{"formula": "In5Hf2", "sg": "#127", "xc": "a learned potential, harmonic, on a structure that the potential relaxed and DFT didn't", "ratio of the lowest phonon gap's upper edge to its lower (1 if there is no gap) by a learned potential": 1, "zero-point energy by a learned potential [meV per atom]": 20.7, "vibrational entropy at 298 K by a learned potential [J/(mol K)]": 296.1}
{"formula": "U3Ce4O12", "sg": "#164", "xc": "PET-OMat, harmonic, on a structure that the potential relaxed and DFT didn't", "ratio of the lowest phonon gap's upper edge to its lower (1 if there is no gap) by a learned potential": 1, "zero-point energy by a learned potential [meV per atom]": 46.3, "vibrational entropy at 298 K by a learned potential [J/(mol K)]": 496}
{"formula": "Ru2Th", "sg": "#227", "xc": "PET-MAD, harmonic, on a structure that the potential relaxed and DFT didn't", "ratio of the lowest phonon gap's upper edge to its lower (1 if there is no gap) by a learned potential": 1, "zero-point energy by a learned potential [meV per atom]": 20.1, "vibrational entropy at 298 K by a learned potential [J/(mol K)]": 134.1}
{"formula": "SnMoTi", "sg": "#62", "case": "element: Sn", "xc": "a learned potential, harmonic, on a structure that the potential relaxed and DFT didn't", "ratio of the lowest phonon gap's upper edge to its lower (1 if there is no gap) by a learned potential": 1, "zero-point energy by a learned potential [meV per atom]": 33.2, "vibrational entropy at 298 K by a learned potential [J/(mol K)]": 93.6, "mean frequency of Sn's vibrations by a learned potential [cm⁻¹]": 150, "root-mean-square displacement of Sn along one axis at 298 K by a learned potential [Å]": 0.070}
{"formula": "antifluorite potassium sulfide (K2S)", "case": "element: K", "xc": "a learned potential, harmonic, on a structure that the potential relaxed and DFT didn't", "ratio of the lowest phonon gap's upper edge to its lower (1 if there is no gap) by a learned potential": 1.05, "zero-point energy by a learned potential [meV per atom]": 24.6, "vibrational entropy at 298 K by a learned potential [J/(mol K)]": 115.2, "mean frequency of K's vibrations by a learned potential [cm⁻¹]": 117, "root-mean-square displacement of K along one axis at 298 K by a learned potential [Å]": 0.149}
{"formula": "PtLaH5", "sg": "#4", "xc": "PET-OMat, harmonic, on a structure that the potential relaxed and DFT didn't", "ratio of the lowest phonon gap's upper edge to its lower (1 if there is no gap) by a learned potential": 1.58, "zero-point energy by a learned potential [meV per atom]": 139.7, "vibrational entropy at 298 K by a learned potential [J/(mol K)]": 118.3}
{"formula": "Cd4Ga3Al5S16", "sg": "I-4", "xc": "a learned potential, harmonic, on a structure that the potential relaxed and DFT didn't", "ratio of the lowest phonon gap's upper edge to its lower (1 if there is no gap) by a learned potential": 1.06, "zero-point energy by a learned potential [meV per atom]": 46.2, "vibrational entropy at 298 K by a learned potential [J/(mol K)]": 767}
{"formula": "KCuHg2S3", "sg": "Cc", "case": "element: K", "xc": "a learned potential, harmonic, on a structure that the potential relaxed and DFT didn't", "ratio of the lowest phonon gap's upper edge to its lower (1 if there is no gap) by a learned potential": 1.07, "zero-point energy by a learned potential [meV per atom]": 28.5, "vibrational entropy at 298 K by a learned potential [J/(mol K)]": 285.6, "mean frequency of K's vibrations by a learned potential [cm⁻¹]": 114, "root-mean-square displacement of K along one axis at 298 K by a learned potential [Å]": 0.155}
{"formula": "K4Pt3Sb2", "sg": "P-3m1", "xc": "PET-MAD, harmonic (on a structure that the potential relaxed and DFT didn't)", "ratio of the lowest phonon gap's upper edge to its lower (1 if there is no gap) by a learned potential": 1, "zero-point energy by a learned potential [meV per atom]": 20.0, "vibrational entropy at 298 K by a learned potential [J/(mol K)]": 398.7, "harmonic heat capacity at 298 K by a learned potential [J/(mol K)]": 218.7}
{"formula": "PtBaGe2", "sg": "#63", "xc": "a learned potential, harmonic, on a structure that the potential relaxed and DFT didn't", "ratio of the lowest phonon gap's upper edge to its lower (1 if there is no gap) by a learned potential": 1, "zero-point energy by a learned potential [meV per atom]": 23.0, "vibrational entropy at 298 K by a learned potential [J/(mol K)]": 161.2}
{"formula": "Sn3CuRe6As11", "sg": "#160", "case": "element: Sn", "xc": "a learned potential, harmonic, on a structure that the potential relaxed and DFT didn't", "ratio of the lowest phonon gap's upper edge to its lower (1 if there is no gap) by a learned potential": 1.03, "zero-point energy by a learned potential [meV per atom]": 32.6, "vibrational entropy at 298 K by a learned potential [J/(mol K)]": 668, "mean frequency of Sn's vibrations by a learned potential [cm⁻¹]": 153, "root-mean-square displacement of Sn along one axis at 298 K by a learned potential [Å]": 0.068}
{"formula": "Tl3TaSe4 (thallium tantalum selenide)", "sg": "#217", "case": "element: Tl", "xc": "a learned potential, harmonic, on a structure that the potential relaxed and DFT didn't", "ratio of the lowest phonon gap's upper edge to its lower (1 if there is no gap) by a learned potential": 2.28, "zero-point energy by a learned potential [meV per atom]": 17.8, "vibrational entropy at 298 K by a learned potential [J/(mol K)]": 428.0, "mean frequency of Tl's vibrations by a learned potential [cm⁻¹]": 37, "root-mean-square displacement of Tl along one axis at 298 K by a learned potential [Å]": 0.248}